K2PtCl6-type Cs2TcCl6 by r2SCAN+rVV10 => net magnetic moment 0.00 μB/formula unit